First-principles data

We ran PBEsol+DMFT at 600 K with a fixed double counting on Ti₃Mn₂C in No. 155 (double counting: fixed, bands: pbesol, kelvin: 600) and found that its magnetic ions' share of the states at the poorer edge of the gap by DMFT, taken as 0 if there is no gap or a wide band sets it is 0.00 % and its electronic heat capacity coefficient by DMFT is 31.8 mJ/(mol K²). We ran r2SCAN+DMFT at 600 K with a fixed double counting on FeAl₆ in No. 63 and found that its magnetic ions' share of the states at the poorer edge of the gap by DMFT, taken as 0 if there is no gap or a wide band sets it is 0.00 % and its electronic heat capacity coefficient by DMFT is 5.39 mJ/(mol K²).